Simulation summary

1. potassium sodium lithium phosphide KNaLiP₇ in P2₁2₁2₁: r²SCAN calculated density 1.85 g/cm^3, energy relative to the most stable decomposition products 33 meV atom⁻¹, atomisation energy per atom 3.15 eV atom⁻¹
2. HgCu₂SiSTe₂Se in Cm: r²SCAN softest optical mode frequency at q = 0 (negative if unstable) 22.38 cm⁻¹